Simulation summary

With HSE, we obtain for Mo<sub>6</sub>SnGe [P4/mmm] a unit cell volume of 125.8 Å³ and a number of formula units Z of 1. Calculations on RuOF<sub>2</sub> [C2/c] with r²SCAN yield a conventional cell volume of 199.2 Å³ and a number of formula units Z of 4. With vdW-DF2, we obtain for Nowotny chimney-ladder Mn<sub>15</sub>Si<sub>26</sub> a unit cell volume (164 atoms) of 2083 Å³ and a volume per atom of 12.70 Å³. Calculations on rhombohedral lanthanum gallate [R-3c] with GGA-PBEsol yield a volume of the unit cell (hexagonal axes) of 350.6 Å³ and a number of atoms in the cell of 30. Calculations on LiBSiO4 [I-4] with r²SCAN yield a volume of the conventional unit cell of 131.8 Å³, a number of formula units Z of 2 and a volume per atom of 9.415 Å³. With r²SCAN, we obtain for Nb3GeN [Cmcm] a unit-cell volume (Z = 4) of 289.6 Å³ and a volume per atom of 14.48 Å³. Calculations on Hf2B3C [Imm2] with r2SCAN+SOC yield a unit cell volume (Z = 2) of 115.0 Å³. Calculations on NpCuAs<sub>2</sub> [P4/nmm] with r²SCAN yield a conventional cell volume (Z = 2) of 154.3 Å³ and a volume per atom of 19.29 Å³. Calculations on Ce2RuZn4 [P4/nmm] with r²SCAN yield a cell volume of 263.5 Å³, a number of atoms in the cell of 14 and a volume per atom of 18.82 Å³. Calculations on Cs2TeBr3I3 [R3m] with GGA-PBEsol yield a cell volume (hexagonal axes) of 1082 Å³ and a number of formula units Z of 3. With HSE, we obtain for WCr<sub>2</sub> [Fmmm] a cell volume V of 153.7 Å³, a number of atoms in the cell of 12 and a volume per atom of 12.81 Å³. With r²SCAN, we obtain for ordered Y<sub>3</sub>CSe<sub>0.5</sub>S<sub>1.5</sub> [C2/m] a unit cell volume of 485.8 Å³ and a number of atoms in the cell of 24.